{"formula": "tetragonal Pt₃Ga(101) slab", "sg": "I4/mcm, tetragonal", "case": "Pt termination above PtGa", "xc": "r²SCAN", "vacuum work function [eV]": 5.15}
{"formula": "HfVMo", "sg": "Imma", "case": "(103) surface", "xc": "r²SCAN", "vacuum work function [eV]": 3.81}
{"formula": "monoclinic Mg₁₃Co(001) slab", "sg": "C2/m, monoclinic", "case": "Mg termination above 2 Mg", "xc": "r²SCAN", "vacuum work function [eV]": 3.58}
{"formula": "tetragonal Ti₈Ta(110) slab", "sg": "I4/mmm, tetragonal", "case": "18.4-Å-thick slab", "xc": "HSE", "vacuum work function [eV]": 3.89}
{"formula": "orthorhombic ScZr₂(100) slab", "sg": "Cmcm, orthorhombic", "case": "Zr termination above Zr", "xc": "r²SCAN", "vacuum work function [eV]": 3.16}
{"formula": "orthorhombic Pr₃Ag₄Sn₄(011) slab", "sg": "Immm, orthorhombic", "case": "PrAg termination above Sn", "xc": "r²SCAN", "vacuum work function [eV]": 3.78}
{"formula": "tetragonal CsV₂OS₂(001) slab", "sg": "P4/mmm, tetragonal", "case": "half a plane of Cs termination above S", "xc": "r²SCAN", "remark": "The work function lies outside the usual range, so it may be wrong", "vacuum work function [eV]": 0.76}
{"formula": "monoclinic CrW₂Te₂Se₄(100) slab", "sg": "Pc, monoclinic", "case": "Te termination above Cr", "xc": "r2SCAN+rVV10", "vacuum work function [eV]": 4.70}
{"formula": "tetragonal CaCo₂Si₂N(100) slab", "sg": "I4/mmm, tetragonal", "case": "5.5-Å-thick slab", "xc": "r2SCAN+rVV10", "vacuum work function [eV]": 4.30}
{"formula": "Mn5Si3-type pentaniobium trisilicide(10-12) slab", "xc": "r²SCAN", "vacuum work function [eV]": 4.26}
{"formula": "monoclinic Cd₂Sn₂Sb₃N(100) slab", "sg": "C2, monoclinic", "xc": "r²SCAN", "vacuum work function [eV]": 4.80}
{"formula": "hexagonal Zr₅AgSb₃(0001) slab", "sg": "P6₃/mcm, hexagonal", "case": "half a plane of Zr₂Ag termination above Zr₃Sb₃", "xc": "r²SCAN", "vacuum work function [eV]": 3.24}